Simulation summary

alpha-tin selenide [Pnma]
functional: r²SCAN+rVV10
energy of formation: -0.47 eV/atom
measured: formation enthalpy = -88.7 kJ/mol (298.15 K)

Ba4Ti3GeO12 [R3m]
functional: DFT (r2SCAN)
energy of formation: -3.14 eV/atom

Eu3(PO4)2 [R-3m]
functional: DFT (PBE)
energy of formation: -2.79 eV/atom

Rb2CuRhCl6 [Fm-3m]
functional: r²SCAN+rVV10
energy of formation: -1.46 eV/atom